Formula & Symmetry & Functional & Reflectance (450 nm) [%] & Reflectance (550 nm) [%] & Reflectance (633 nm) [%] & Reflectance (650 nm) [%] \\
\hline
1T-CrSe2 & - & r2SCAN+rVV10 & 37 & 32 & 28 & 28 \\
LaRuSn & No. 62 & r2SCAN & 48 & 43 & 45 & 47 \\
SrNiAl9 & No. 194 & r2SCAN & 73 & 68 & 68 & 68 \\
In2SnTe2 & No. 12 & r2SCAN+rVV10 & 62 & 63 & 63 & 63 \\
SrPd5In7 & Imm2 & r2SCAN & 52 & 58 & 63 & 65 \\
MgPd7Sb2As2 & I4/mmm & r2SCAN & 63 & 67 & 66 & 65 \\
LaGaSnGe & No. 47 & r2SCAN & 66 & 72 & 75 & 75 \\
Y2RuGa & No. 123 & r2SCAN & 48 & 47 & 48 & 48 \\
Ta4CuP & No. 124 & r2SCAN & 55 & 57 & 54 & 54 \\
Sr2Rh3AgBi4 & No. 115 & r2SCAN+rVV10 & 28 & 44 & 51 & 52 \\
LaScPd5Si2 & No. 123 & r2SCAN & 44 & 61 & 60 & 59 \\
Sc3IrPd2 & P4/mmm & r2SCAN & 30 & 44 & 51 & 53 \\